Calculated properties

With r²SCAN, we obtain for Hf2Mn3Si (C2/m) a log moment slope with log volume of 2.28 and a hydrostatic bulk modulus of 111 GPa.
With r²SCAN, we obtain for Ba2InO4 (I4/mmm) a log moment slope with log volume of 0.20 and a hydrostatic bulk modulus of 98.6 GPa.
Calculations on EuCu5In (R-3m) with r²SCAN yield a log moment slope with log volume of 0.02 and a hydrostatic bulk modulus of 96.8 GPa.
With r²SCAN, we obtain for Mn4FeGa (C2/m) a log moment slope with log volume of 0.80 and a hydrostatic bulk modulus of 98.9 GPa.
Calculations on NiRh8 (I4/mmm) with r²SCAN yield a log moment slope with log volume of 5.45 and a hydrostatic bulk modulus of 271 GPa.
With r2SCAN+rVV10, we obtain for CaLa2N (R3m) a log moment slope with log volume of 0.15 and a hydrostatic bulk modulus of 37.7 GPa.
Calculations on Ta5Mn4Fe (P4/mmm) with r²SCAN yield a log moment slope with log volume of 2.50 and a hydrostatic bulk modulus of 245 GPa.
With r²SCAN, we obtain for Ti2VTe4 (Cm) a log moment slope with log volume of 0.79 and a hydrostatic bulk modulus of 50.2 GPa.